Computed values

Task: estimate the HSE06 hybrid DFT result for Li24MnO13(O2) in No. 2.
Answer: net magnetic moment 0.0 μB per atom

Task: estimate the ensemble Monte Carlo (on r2SCAN's valleys corrected by HSE06, with an input set by hand) result for BaYCuSe3 in Cmcm (bands: hse06, direction: fastest, kelvin: 300, field: 100, length: 50, mass: 0.4) (remark: with an input chosen by hand).
Answer: maximum drift velocity of electrons 0.79 10⁷ cm/s, field at which electrons reach 90% of their maximum velocity 130 kV/cm, field at the electrons' peak velocity 170 kV/cm, fall of the electrons' velocity between the field of its maximum and twice that field 27 %, drift velocity of electrons at 100 kV/cm 0.54 10⁷ cm/s and mean energy of electrons at 100 kV/cm 0.079 eV

Task: estimate the r2SCAN meta-GGA result for Ti2Si5 in P4/mbm.
Answer: volume 15 Å³ per atom

Q: What does r2SCAN meta-GGA give for Y2ScInS6 in No. 146?
A: The vibrational free energy (50 K) is 36 meV/atom, the vibrational free energy (100 K) is 32 meV/atom, the vibrational free energy (200 K) is 16 meV/atom, the vibrational free energy (298 K) is -11 meV/atom, the vibrational free energy (600 K) is -136 meV/atom and the vibrational free energy (1000 K) is -361 meV/atom.

Q: What does r2SCAN with HSE06 band edges give for a substitutional fluorine impurity at the sulfur site in stannite CuZn2InS4 (in the growth that favours it most) (remark: further charges may be stable)?
A: The formation energy with Fermi level in mid gap is 1.28 eV.

Task: estimate the r2SCAN+rVV10 result for Zn5S3F4 in P21212.
Answer: formation energy -1.8 eV per atom

Task: estimate the GGA-PBEsol result for the In3Sn(111) surface in No. 221 (13.6 Å film).
Answer: work function 4.0 eV

Q: What does SevenNet-l3i5+D3(BJ) (machine-learned potential) give for ordered Mg1.5Cd0.5OS in No. 5?
A: The lowest optical phonon at the zone centre (negative if imaginary) is 88.96 cm⁻¹.

Q: What does r2SCAN meta-GGA give for LuY15O24 in No. 5?
A: The elastic constant (C44) is 76.0 GPa, the elastic constant (C55) is 55.8 GPa, the elastic constant (C66) is 74.3 GPa, the elastic constant (C15) is 0.1 GPa, the elastic constant (C25) is 0.0 GPa and the elastic constant (C35) is -0.1 GPa.

Q: What does r2SCAN meta-GGA give for Zr3Ir2AuZn3 in No. 189?
A: The states at the Fermi level is 0.51 per eV per atom.

Task: estimate the DFT-LDA result for MgSc4AgZn2 in R-3m (remark: doubtful: it includes the strain energy of another functional's geometry).
Answer: formation energy -0.2 eV per atom

Q: What does r2SCAN+rVV10 give for MgZn2Be2Te5 in No. 5?
A: The shear modulus is 27 GPa and the Young's modulus is 68 GPa.